CuO<sub>12</sub>Pu<sub>3</sub>Tl<sub>2</sub> (space group C2/m) by r²SCAN => formation energy -1.98 eV per atom
B<sub>2</sub>O<sub>6</sub>PrSc (space group R-3) by r²SCAN => hole effective mass m<sub>h</sub>* in the (001) plane 1.7 m₀, hole effective mass along [001] 2.5 m₀